PBEsol gives Rh2NiCu4 in No. 139 (on the lattice of Rh2NiZn4) a total magnetic moment per atom of 0.18 μB/atom.

r²SCAN predicts that PuSi2 in I41/amd has a compression modulus of 97 GPa.